First-principles data

Calculations on Ba₃Ge₂N₂ (P2₁/m) with r2SCAN+rVV10 yield a conventional cell volume of 358.1 Å³ and a number of formula units Z of 2. Calculations on Hf₂C (Fd-3m) with GGA-PBEsol yield a volume of the conventional unit cell of 772.3 Å³ and a number of formula units Z of 16. Calculations on AgK₂CsO₂ (I4/mmm) with r²SCAN yield a cell volume (Z = 2) of 286.1 Å³. Calculations on Zr4O4TeS3 (Cm) with rev-vdW-DF2 yield a volume of the conventional unit cell (24 atoms) of 410.6 Å³. Calculations on InSe (I4/mcm) with GGA-PBEsol yield a volume of the conventional unit cell of 422.8 Å³, a number of atoms in the cell of 16 and a volume per atom of 26.42 Å³. Calculations on cubic Sr₂Si (Fm-3m) with GGA-PBEsol yield a conventional cell volume (Z = 4) of 430.0 Å³. Calculations on V2S3O10 (C2/c) with PBE+U yield a unit cell volume (60 atoms) of 754.8 Å³. With r2SCANh, we obtain for B-Nb₂O₅ (C2/c) a unit cell volume of 335.2 Å³, a number of formula units Z of 4 and a volume per atom of 11.97 Å³. Calculations on GeSiO4 (I-4) with GGA-PBEsol yield a unit cell volume (12 atoms) of 184.7 Å³ and a volume per atom of 15.39 Å³. Calculations on PtAg (P4/nmm) with MS1 yield a conventional cell volume (4 atoms) of 62.90 Å³. With HSE06, we obtain for Y₂CTe (R-3m) a unit cell volume (hexagonal axes) of 266.3 Å³ and a number of atoms in the cell of 12. Calculations on Ti3MoSi2 (Fmm2) with LDA yield a cell volume of 345.4 Å³ and a number of atoms in the cell of 24. Calculations on UCoGa (P-62m) with r²SCAN yield a unit cell volume of 149.7 Å³ and a number of formula units Z of 3. Calculations on Ca5Pt2 (C2/c) with r²SCAN yield a unit cell volume of 813.1 Å³, a number of atoms in the cell of 28 and a volume per atom of 29.04 Å³. Calculations on delta′-NbN with GGA-PBE yield a unit cell volume (4 atoms) of 44.45 Å³ and a volume per atom of 11.11 Å³. Calculations on CsNaCdTe2 (I-4m2) with BLYP yield a conventional cell volume (Z = 2) of 406.4 Å³ and a volume per atom of 40.64 Å³.